DFT results

With DFT (r2SCAN), we obtain for La1 Si2 Sr1 Zn2 (C2/c, no. 15) a unit cell volume (48 atoms) of 1107 Å³.
Calculations on B1 N2 Ni1 (P-6m2, no. 187) with DFT-LDA yield a unit cell volume of 42.59 Å³, a number of atoms in the cell of 4 and a volume per atom of 10.65 Å³.
Calculations on Ag1 P1 Pt5 (P4/mmm, no. 123) with DFT-LDA yield a unit cell volume (7 atoms) of 104.9 Å³.
With DFT (r2SCAN), we obtain for Y4AgIn3 (P4/mmm) a unit cell volume of 207.2 Å³ and a number of atoms in the cell of 8.
With DFT-LDA, we obtain for WC (Fm-3m) a unit cell volume (8 atoms) of 80.40 Å³.
With DFT (r2SCAN), we obtain for Cu1 Gd2 K1 S4 (Cmcm, no. 63) a unit cell volume (Z = 4) of 745.9 Å³.
Calculations on P2 S6 V1 (Fdd2, no. 43) with r2SCAN+rVV10 yield a unit cell volume (Z = 8) of 1462 Å³.
With PET-OMAD-S (machine-learned potential), we obtain for Si3 Sn1 (Cmcm, no. 63) a unit cell volume of 369.8 Å³ and a number of formula units Z of 4.
With DFT (r2SCAN), we obtain for H3 Li1 Mg1 (R32, no. 155) a unit cell volume (hexagonal axes, 30 atoms) of 285.0 Å³.
Calculations on AgHI2 (Pccm) with r2SCAN+rVV10 yield a unit cell volume (8 atoms) of 239.3 Å³ and a volume per atom of 29.91 Å³.
Calculations on Cr3Si-type Mo3Sn with MACE-MPA-0 (machine-learned potential) yield a unit cell volume (Z = 2) of 133.0 Å³.
With DFT-LDA, we obtain for Al1 As1 Ga1 Sb1 (R3m, no. 160) a unit cell volume (hexagonal axes, 12 atoms) of 303.0 Å³.
Calculations on NbCrN (P4/nmm) with DFT (r2SCAN) yield a unit cell volume (Z = 2) of 66.62 Å³ and a volume per atom of 11.10 Å³.
Calculations on As1 Ba2 S6 Ta1 (R-3, no. 148) with PET-OMat-S (machine-learned potential) yield a unit cell volume (hexagonal axes) of 726.9 Å³ and a number of atoms in the cell of 30.
With DFT (r2SCAN), we obtain for F1 O5 Rb1 Ru2 (I4_1md, no. 109) a unit cell volume of 524.9 Å³ and a number of formula units Z of 4.
With DFT (r2SCAN), we obtain for Co2NiGe3 (Pnma) a unit cell volume of 313.2 Å³, a number of formula units Z of 4 and a volume per atom of 13.05 Å³.